Computed values

We ran r2SCAN+rVV10 on monoclinic Y2MgTe4 in C2/m (600 K) and found that its lattice thermal conductivity along the a axis within a single 100 nm grain is 0.75 W/(m·K), its lattice contribution to the thermal conductivity along b within one grain of size 100 nm is 1.2 W/(m·K) and its intragrain lattice thermal conductivity along c for a grain size of 100 nm is 0.87 W/(m·K). We ran r2SCAN+D3(BJ) on a Mg-on-Bi substitution (MgBi) in eulytite (Bi4Si3O12) (1/8 substitution) and found that its ΔE_sub is -0.73 eV. When triclinic Fe2B2O5 in P-1 is calculated with r2SCAN, the ΔHf is -1.99 eV/atom. When tetragonal Ti2Pd2Zn2InAl in P-4m2 is calculated with r2SCAN, the density is 7.728 g cm⁻³, the average nearest-neighbour interatomic distance is 2.675 Å, the unit-cell parameter a is 4.412 Å, the unit-cell edge length c is 6.414 Å and the average of the 13 shortest interatomic distances from the Zn site is 2.866 Å. When trigonal CsBiVI6 in P312 is calculated with r2SCAN+U+rVV10, the main component Vzz of the EFG tensor at Cs is -4.79 ×10²¹ V/m², the EFG asymmetry parameter η at the Cs site is 0.00, the absolute value of eQV_zz/h at the cesium nucleus is 0.397 MHz, the maximum cesium nuclear quadrupole resonance (NQR) frequency is 0.085 MHz, the main component Vzz of the EFG tensor at Bi is 1.60 ×10²¹ V/m² and the EFG asymmetry parameter η at the Bi site is 0.00. We ran r2SCAN on tetragonal YHgPb2 in P4/mmm and found that its ΔHf is -0.40 eV/atom. When monoclinic Ru2Pd3Sb5 in C2/m is calculated with r2SCAN+rVV10, the density is 9.62 g cm⁻³, the formation energy ΔEcp relative to the most competing phases is 55 meV per atom, the cohesive energy of the solid is 4.38 eV/atom and the total DOS at the Fermi energy is 0.38 per eV per atom. We ran HSE06 on triclinic C14H14N4O6 in P-1 and found that its calculated band gap is 3.43 eV.